r2SCAN run on ZrTiBi [I4/mmm], (001) surface, ending in Zr over Bi finished: γ_surf = 1.00 J/m2
r²SCAN+rVV10 run on SbAs3Te6(20-3) slab [P21/m, monoclinic] finished: γ_surf = 0.23 J/m2